Calculated properties

| Formula | Theory | VBO (CsCl relative to Si) [eV] | CBO (CsCl relative to Si) [eV] |
|---|---|---|---|
| Pm-3m CsCl(110) on Fd-3m Si(111), fit 2 | r2SCAN+rVV10 with HSE06 band edges | -3.11 | 2.36 |